DFT results

According to HSE06 hybrid DFT, AgCu2ThCl8 (space group No. 2) has a sizes of the largest moments within atomic spheres (Cu) of 0.35 μB.
At the r2SCAN+U level, LiFeF4 (space group No. 14) shows a lowest optical vibration at Γ of 70 cm⁻¹.
According to r2SCAN meta-GGA, NbPtSi2 (space group P4/nmm) (on the lattice of NbNiSi2) (remark: without LO-TO splitting) has a highest zone-center phonon frequency of 418 cm-1.
At the r2SCAN+U level, BaNi2(PO4)2 (space group No. 148) (T = 300 K) shows a frequency below which heat is carried in 100 nm grains (50%) of 97 cm-1 and a frequency below which heat is carried in 100 nm grains (90%) of 243 cm-1.
At the r2SCAN meta-GGA level, Pr3RuO7 (space group Amm2) shows a mean electron effective mass of 2.10 m_e.
At the HSE06 hybrid DFT level, Li incorporated on the Sr sublattice (LiSr) in SrMg2S3 (space group No. 164) shows a transition level above valence band (+1/-1) of 0.67 eV and a transition level below conduction band (+1/-1) of 2.87 eV.
According to r2SCAN meta-GGA, HfTa5Mo4 (space group No. 123) has a reflectance (450 nm) of 51 %, a reflectance (550 nm) of 52 %, a reflectance (633 nm) of 53 % and a reflectance (650 nm) of 53 %.
According to r2SCAN with HSE06 band edges, P incorporated on the Si sublattice (PSi) in Ba2Si5N8 (space group No. 31) (2a (0, 0.95, 0.69), allowed μ_i giving the lowest defect ΔH_f) has a formation energy with Fermi level at valence band top (charge +1) of -2.19 eV, a formation energy with Fermi level at valence band top (charge 0) of 1.75 eV and a formation energy with Fermi level at valence band top (charge -1) of 6.13 eV.
At the r2SCAN+U shifted to the HSE06 gap level, CoMn2Ti3(PO4)6 (space group No. 1) shows a calculated onset above band gap of 0.21 eV, an onset of direct absorption at 10 per μm of 4.19 eV, a direct absorption at 589 nm of 0.00 per μm and an efficiency of an ideal solar cell 0.5 μm thick by direct absorption of 6.6 %.
According to r2SCAN+rVV10, CaThP2 (space group R-3m) has a gap slope with pressure of -33.9 meV/GPa, a calculated gap slope with log volume of 2.54 eV, a calculated least direct gap slope with log volume of 2.77 eV and a hydrostatic bulk modulus of 74.9 GPa.
According to r2SCAN meta-GGA, Ce2CrN3 (space group No. 71) has an elastic constant (C11) of 261 GPa, an elastic constant (C12) of 80.2 GPa, an elastic constant (C13) of 111 GPa, an elastic constant (C22) of 382 GPa, an elastic constant (C23) of 123 GPa and an elastic constant (C33) of 383 GPa.
At the r2SCAN meta-GGA level, BaHfS3 (space group No. 62) shows a hole mass (along b) of 1.5 m_e, a hole mass (along c) of 1.7 m_e and a hole mass (along a) of 1.8 m_e.